First-principles data

Calculations on trigonal Ge5Mg2Se12Sn (P312) with DFT-r2SCAN yield a total magnetic moment of 0.00 μB per formula unit.

Calculations on orthorhombic Ga4Mn3 (Immm) with DFT-r2SCAN (remark: another spin order may be lower) yield a total magnetic moment of 9.34 μB per formula unit.